DFT results

formula, symmetry, method, result
Sn3AlPd4La2, "P-4m2, No. 115", r2SCAN meta-GGA, interband ε2 (3 eV) 6.5; interband ε2 (5 eV) 6.6
Pm-3m Ti3AlC(100) on F-43m BP(110), -, r²SCAN+rVV10, shortest distance across 1.68 Å; interface dipole -0.96 eV